{"formula": "C6GePb3Si2", "sg": "P31m", "xc": "PET-MAD-S 1.6+D3(BJ) (machine-learned potential)", "volume of the unit cell [Å³]": 172.6, "number of atoms in the cell": 12}
{"formula": "VPd3Se4", "sg": "P-43m", "xc": "PET-OMat-S (machine-learned potential)", "volume of the unit cell (8 atoms) [Å³]": 206.4}
{"formula": "CuGa2Ti", "sg": "P4/mmm", "xc": "BLYP", "volume of the unit cell [Å³]": 62.15, "number of atoms in the cell": 4}
{"formula": "I4O3W2", "sg": "C2/m", "xc": "r2SCAN+D4", "volume of the unit cell [Å³]": 936.0, "number of formula units Z": 4}
{"formula": "HfSnO4", "sg": "I41/a", "xc": "PET-OMAD-S (machine-learned potential)", "volume of the unit cell [Å³]": 269.2, "number of formula units Z": 4}
{"formula": "CdPt5", "sg": "Cmmm", "xc": "LAK", "volume of the unit cell (12 atoms) [Å³]": 200.6}
{"formula": "tetragonal perovskite sodium tantalum oxide", "xc": "DFT-LDA", "volume of the unit cell [Å³]": 115.1, "number of atoms in the cell": 10, "volume per atom [Å³]": 11.51}
{"formula": "Ga2Mg2S4Te", "sg": "P-3m1", "xc": "rev-vdW-DF2", "volume of the unit cell [Å³]": 201.3, "number of atoms in the cell": 9}
{"formula": "SiO2", "sg": "P6222", "xc": "PET-OMAD-S+D3(BJ) (machine-learned potential)", "volume of the unit cell (Z = 3) [Å³]": 123.5}
{"formula": "GeN2Sr", "sg": "I-42d", "xc": "r2SCAN meta-GGA", "volume of the unit cell [Å³]": 229.3, "number of atoms in the cell": 16}
{"formula": "Bi2CaHfO6", "sg": "R3", "xc": "r2SCAN+rVV10", "volume of the unit cell (hexagonal axes) [Å³]": 440.5, "number of atoms in the cell": 30, "volume per atom [Å³]": 14.68}
{"formula": "Cu2SnTe3", "sg": "Imm2", "xc": "DFT (PBEsol)", "volume of the unit cell [Å³]": 335.5, "number of atoms in the cell": 12}
{"formula": "MoS3Se11V6", "sg": "R3", "xc": "r2SCAN+rVV10", "volume of the unit cell (hexagonal axes) [Å³]": 1254, "number of formula units Z": 3, "volume per atom [Å³]": 19.90}
{"formula": "Al4Ba6O15Sc2", "sg": "P2/c", "xc": "r2SCAN meta-GGA", "volume of the unit cell [Å³]": 807.8, "number of atoms in the cell": 54, "volume per atom [Å³]": 14.96}
{"formula": "As2Au2Hg", "sg": "Cmcm", "xc": "r2SCAN+rVV10", "volume of the unit cell [Å³]": 481.4, "number of formula units Z": 4}
{"formula": "AgAs2Te2Y3", "sg": "P-4m2", "xc": "DFT (PBEsol)", "remark": "doubtful: it relaxed to a cell whose proportions differ from the given one's by over 8%", "volume of the unit cell [Å³]": 236.0, "number of formula units Z": 1}
{"formula": "HfSSe", "sg": "Cm", "xc": "PET-OMat-S (machine-learned potential)", "volume of the unit cell [Å³]": 593.0, "number of formula units Z": 8}
{"formula": "OTeZr", "sg": "I-4m2", "xc": "DFT (PBEsol)", "volume of the unit cell (Z = 4) [Å³]": 258.5, "volume per atom [Å³]": 21.55}
{"formula": "NpRh3", "sg": "R-3m", "xc": "SOGGA", "remark": "doubtful: the cell isn't fully relaxed", "volume of the unit cell (hexagonal axes, 12 atoms) [Å³]": 183.4, "volume per atom [Å³]": 15.28}
{"formula": "ClH3I4P2", "sg": "P1", "xc": "r2SCAN+D4", "volume of the unit cell (Z = 1) [Å³]": 290.4}
{"formula": "Mg2Sc7InTiTe14Se2", "sg": "R3m", "xc": "r2SCAN meta-GGA", "volume of the unit cell (hexagonal axes, 81 atoms) [Å³]": 2513}
{"formula": "Mo2Rb5S10Sc3", "sg": "C2/m", "xc": "r2SCAN+rVV10", "volume of the unit cell (Z = 2) [Å³]": 926.0}
{"formula": "Mn3Ag2", "sg": "I4/mmm", "xc": "HSE06 hybrid DFT", "volume of the unit cell (10 atoms) [Å³]": 178.6}
{"formula": "NaSb", "sg": "P21/c", "xc": "DFT (PBEsol)", "volume of the unit cell [Å³]": 465.9, "number of atoms in the cell": 16}